Simulation summary

Formula; Space group; System; Theory; Result
Cu2NiSiO5; P1; -; hybrid DFT (HSE06); "frequency of the strongest infrared line in HSE06 871 cm⁻¹; strength of the strongest infrared line in HSE06 959 km/mol per formula unit; strength per volume of all the infrared lines in HSE06 61.97 km/mol per Å³; share of the strongest infrared line in the strength of all, in HSE06 15 %; highest vibration at Γ, without the longitudinal shift, in HSE06 939 cm⁻¹"
alpha-germanium; -; defect pair of antimony on a lattice site and silicon on a lattice site (Sb_{Ge}–Si_{Ge}); hybrid DFT (HSE06); net spin moment (charge +1) 0 μB
aktashite (As4Cu6Hg3S12); -; fluorine replacing sulfur (F_{S}), Wyckoff position 9b at (0.11, 0.34, 0.72), most favourable chemical potential limit for the defect; r2SCAN with HSE06 band edges; "formation energy with Fermi level at valence band top (charge +1) 0.57 eV; formation energy with Fermi level at valence band top (charge -1) 1.33 eV; formation energy with Fermi level at valence band top (charge -2) 3.04 eV; formation energy with Fermi level at valence band top (charge -3) 4.02 eV"
Be15Cu2Hf2; R-3m; -; DFT (r2SCAN); "quadrupole coupling size (Cu) 15.7 MHz; highest NQR line (Cu) 7.83 MHz"